Simulation summary

With r2SCAN with the gap of HSE06, with independent particles, we obtain for Pt3CaO6 (#65) (gap: HSE06, wavelength: 193, period: 100, width: 30, height: 150) a thin-film refractive index (n) at λ = 193 nm of 2.15 and a 193 nm k value of the film of 1.36. With r2SCAN with the gap of G0W0 from r2SCAN, with independent particles, we obtain for alpha-strontium germanate (gap: G0W0, wavelength: 193, period: 100, width: 30, height: 150) a thin-film refractive index (n) at λ = 193 nm of 1.87 and a 193 nm k value of the film of 0.00.